Computed values

r2SCAN+rVV10 run on orthorhombic InGaTe2 (space group No. 61) finished: volume of the unit cell = 1053 Å³, number of atoms in the cell = 32